Q: What does r2SCAN give for Cr₂Na₂O₈Pd in P-1?
A: The energy above hull is 5 meV/atom, the cohesive energy is 4.51 eV/atom and the density is 3.60 g/cm³.

Task: estimate the r²SCAN+U result for Ca2MnO3(PO4) in Cm.
Answer: energy above hull 141 meV/atom and density 3.08 g/cm³

Q: What does r²SCAN+rVV10 give for AlBRb₂S₄ in Fddd?
A: The energy above hull is 77 meV/atom, the cohesive energy is 4.20 eV/atom and the density is 2.73 g/cm³.

Q: What does r²SCAN+rVV10 give for AgSbS3 in R-3?
A: The energy above hull is 37 meV/atom, the cohesive energy is 3.21 eV/atom, the density is 4.95 g/cm³ and the formation energy with spin-orbit coupling is -0.170 eV/atom.

Q: What does r²SCAN+rVV10 give for AsCl₆CuRb₂ in Fm-3m?
A: The energy above hull is 18 meV/atom, the cohesive energy is 3.11 eV/atom and the density is 3.53 g/cm³.

Task: estimate the r²SCAN+U result for AmMnO₆Sb in P-31c.
Answer: energy above hull 18 meV/atom, density 7.47 g/cm³ and formation energy with spin-orbit coupling -2.275 eV/atom

Task: estimate the r2SCAN result for MgO₂₂Sr₆Te₈ in P1.
Answer: energy above hull 94 meV/atom, cohesive energy 4.45 eV/atom, density 4.91 g/cm³ and formation energy with spin-orbit coupling -1.920 eV/atom

Q: What does r2SCAN give for AsFeNb in F-43m?
A: The energy above hull is 79 meV/atom, the cohesive energy is 5.10 eV/atom and the density is 8.18 g/cm³.

Task: estimate the r²SCAN+rVV10 result for Ca2Ga2O2Se3 in P-3m1.
Answer: energy above hull 70 meV/atom, cohesive energy 4.59 eV/atom and density 4.35 g/cm³

Q: What does r2SCAN give for Hf₃O₈Sr₂ in C2/m?
A: The energy above hull is 69 meV/atom, the cohesive energy is 7.11 eV/atom, the density is 7.07 g/cm³ and the formation energy with spin-orbit coupling is -3.615 eV/atom.

Q: What does r²SCAN+rVV10 give for BaPu₂Se₄ in Cmcm?
A: The energy above hull is 21 meV/atom, the cohesive energy is 4.97 eV/atom, the density is 7.36 g/cm³ and the formation energy with spin-orbit coupling is -2.028 eV/atom.

Q: What does r2SCAN give for Cs₃O₈PuY₃ in R-3m?
A: The energy above hull is 13 meV/atom, the cohesive energy is 5.71 eV/atom, the density is 5.82 g/cm³ and the formation energy with spin-orbit coupling is -3.024 eV/atom.

Task: estimate the r2SCAN result for CdNpO₆Sr₂ in P2₁/c.
Answer: energy above hull 0.0 meV/atom, cohesive energy 5.49 eV/atom, density 6.96 g/cm³ and formation energy with spin-orbit coupling -2.913 eV/atom

In experiments on Ga2O3 (C2/m), the cohesive energy is 4.94 eV per atom (heats of formation) and the density is 5.88 g/cm³ (beta).
Task: estimate the r2SCAN result for monoclinic Ga₂O₃.
Answer: energy above hull 0.0 meV/atom, cohesive energy 4.93 eV/atom and density 5.93 g/cm³

Q: What does r2SCAN give for B₄Co₁₁Pr₃ in P6/mmm?
A: The energy above hull is 90 meV/atom, the density is 8.32 g/cm³ and the net moment without 4f moments is 9.7 μB per formula unit.

Task: estimate the r²SCAN+rVV10 result for BrCl₂Rh in C2/m.
Answer: energy above hull 1 meV/atom, cohesive energy 3.29 eV/atom and density 4.56 g/cm³

As measured, BiO4Ta (phase not stated) has a density of 9.149 g/cm³ (from XRD lattice parameters).
Q: What does r2SCAN give for triclinic BiO₄Ta?
A: The energy above hull is 9 meV/atom, the cohesive energy is 6.02 eV/atom, the density is 9.22 g/cm³ and the formation energy with spin-orbit coupling is -2.332 eV/atom.

Task: estimate the r²SCAN+rVV10 result for Er₂Te₆Tl₃Tm in C2/m (remark: 4f levels left out).
Answer: energy above hull 0.0 meV/atom, density 7.80 g/cm³ and formation energy with spin-orbit coupling -1.176 eV/atom

Q: What does r2SCAN give for CaO₆RhY₂ in P2₁/c?
A: The energy above hull is 82 meV/atom, the cohesive energy is 6.09 eV/atom and the density is 5.52 g/cm³.

Measurements on Li4S4Sn (Pnma) find a density of 2.552 g/cm³ (orthorhombic, X-ray density).
Q: What does r2SCAN give for orthorhombic Li₄S₄Sn?
A: The energy above hull is 0.0 meV/atom, the cohesive energy is 3.59 eV/atom, the density is 2.56 g/cm³ and the formation energy with spin-orbit coupling is -1.208 eV/atom.

Q: What does r²SCAN+rVV10 give for Br₈Hg₂RbTl in P-1?
A: The energy above hull is 36 meV/atom, the cohesive energy is 2.15 eV/atom, the density is 5.42 g/cm³ and the formation energy with spin-orbit coupling is -0.769 eV/atom.

Task: estimate the r2SCAN result for kesterite BeCu₂Se₄Sn.
Answer: energy above hull 18 meV/atom, cohesive energy 3.60 eV/atom, density 5.50 g/cm³ and formation energy with spin-orbit coupling -0.481 eV/atom

Task: estimate the r2SCAN result for F₆K₂Ta in P4₂/mnm.
Answer: energy above hull 135 meV/atom, cohesive energy 4.88 eV/atom, density 3.59 g/cm³ and formation energy with spin-orbit coupling -3.218 eV/atom

Task: estimate the r²SCAN+rVV10 result for KBaSeBr in P4/mmm.
Answer: energy above hull 54 meV/atom, cohesive energy 3.97 eV/atom and density 3.92 g/cm³

Task: estimate the r²SCAN+rVV10 result for Ga₂Mg₂Se₅ in P-3m1.
Answer: energy above hull 8 meV/atom, cohesive energy 3.62 eV/atom and density 4.64 g/cm³

Q: What does r²SCAN+rVV10 give for CsAgAcBr5 in C2/c?
A: The energy above hull is 112 meV/atom, the cohesive energy is 3.62 eV/atom, the density is 4.52 g/cm³ and the formation energy with spin-orbit coupling is -1.717 eV/atom.

Task: estimate the r²SCAN+rVV10 result for Na₃NpPu₂Te₆ in C2/m.
Answer: energy above hull 0.0 meV/atom, cohesive energy 3.92 eV/atom and density 6.64 g/cm³

Task: estimate the r²SCAN+rVV10 result for Br₅ClCs₂Os in I4mm.
Answer: energy above hull 1 meV/atom, cohesive energy 3.30 eV/atom, density 5.06 g/cm³ and formation energy with spin-orbit coupling -1.205 eV/atom

Q: What does r²SCAN+rVV10 give for Cl₆InNdPb in P-31c (remark: 4f levels left out)?
A: The energy above hull is 96 meV/atom, the density is 3.79 g/cm³ and the formation energy with spin-orbit coupling is -1.813 eV/atom.

Q: What does r²SCAN+rVV10 give for AgFr₂PS₄ in P-1?
A: The energy above hull is 0.0 meV/atom, the density is 4.96 g/cm³ and the formation energy with spin-orbit coupling is -0.894 eV/atom.

Task: estimate the r2SCAN result for Ag₂AsNaO₄ in I-42m.
Answer: energy above hull 32 meV/atom, cohesive energy 3.73 eV/atom and density 5.21 g/cm³

Q: What does r2SCAN give for InN₇P₄ in Pmn2₁?
A: The energy above hull is 61 meV/atom, the cohesive energy is 4.54 eV/atom and the density is 3.93 g/cm³.